DFT results

K3CuGe4 in Pmmn by DFT-r2SCAN => energy above the ground-state hull 0.0 meV/atom, E_coh 2.99 eV/atom, density 3.35 g/cm^3
triclinic V2O3F3 in P1 by r2SCAN+U => energy above the ground-state hull 11 meV/atom, density 3.46 g/cm^3
RbLiNpTe3 in Cmcm by r2SCAN+rVV10 => energy above the ground-state hull 36 meV/atom, E_coh 3.70 eV/atom, density 5.82 g/cm^3, E_form (SOC) -1.215 eV/atom
orthorhombic LaBO3 in Ama2 by DFT-r2SCAN => energy above the ground-state hull 82 meV/atom, E_coh 6.99 eV/atom, density 4.76 g/cm^3 [measured: LaBO3 (high-temperature monoclinic, P21/m): density 5.12 g/cm³ (X-ray density)]
monoclinic NaBiZnTe3 in P2_1/m by r2SCAN+rVV10 => energy above the ground-state hull 64 meV/atom, E_coh 2.69 eV/atom, density 5.89 g/cm^3, E_form (SOC) -0.498 eV/atom
rhombohedral TlPt2S3 in R-3m by r2SCAN+rVV10 => energy above the ground-state hull 6 meV/atom, E_coh 4.49 eV/atom, density 8.76 g/cm^3, E_form (SOC) -0.488 eV/atom
orthorhombic MgB2C2 in Cmce by DFT-r2SCAN => energy above the ground-state hull 0.0 meV/atom, E_coh 6.09 eV/atom, density 2.44 g/cm^3
tetragonal CrAsO4 in I4_1md by r2SCAN+U => energy above the ground-state hull 26 meV/atom, density 5.51 g/cm^3
orthorhombic CsMnO4 in Pnma by DFT-r2SCAN => energy above the ground-state hull 0.0 meV/atom, E_coh 4.14 eV/atom, density 3.64 g/cm^3 [measured: density 3.579 g/cm³ (orthorhombic)]
orthorhombic VO2 in Pnma by r2SCAN+U => energy above the ground-state hull 29 meV/atom, density 3.02 g/cm^3 [measured: VO2 (monoclinic, P21/c): density 4.65 g/cm³ (X-ray density)]
triclinic Sr13Mn8O30 in P-1 by r2SCAN+U => energy above the ground-state hull 47 meV/atom, density 4.97 g/cm^3
monoclinic Ca3Ga in P2_1/m by DFT-r2SCAN => energy above the ground-state hull 71 meV/atom, E_coh 2.52 eV/atom, density 2.26 g/cm^3
C15H10N4O2 in P-1 by r2SCAN+rVV10 => energy above the ground-state hull 234 meV/atom, E_coh 5.38 eV/atom, density 1.61 g/cm^3
Cs5PTe in P4/mmm by r2SCAN+rVV10 => energy above the ground-state hull 0.0 meV/atom, E_coh 2.17 eV/atom, density 4.22 g/cm^3, E_form (SOC) -0.751 eV/atom
triclinic C4H12N2O13Sr2 in P-1 by r2SCAN+rVV10 => energy above the ground-state hull 336 meV/atom, E_coh 4.42 eV/atom, density 2.26 g/cm^3
monoclinic GdCl3·6H2O in P2/c by r2SCAN+rVV10 => energy above the ground-state hull 0.0 meV/atom, E_coh 3.83 eV/atom, density 2.58 g/cm^3 [measured: density 2.424 g/cm³ (273 K)]